Simulation summary

Within a photodiode's simulation (drift-diffusion, with HSE06's gap and AMSET on r2SCAN's bands), rock salt barium polonide (wavelength: 500, thickness: 2000, diameter: 50, bias: 3, gap: HSE06, bands: semilocal) is found to have a photodiode 3 dB bandwidth of 1.38 GHz, a QE at 500 nm of 100 %, a bandwidth-efficiency product (BEP) of 1.38 GHz and a J_sat of 65.6 A/cm².